AMSET (on r²SCAN's bands) gives Mg2Cd2Te3Se (space group No. 8) (light: lamp, lifetime: 1, gap: G0W0, bands: semilocal) an electron mobility (μ_e) of the cell's absorber of 288.3 cm²/Vs and a hole mobility μ_p in the solar cell of 64.4 cm²/Vs.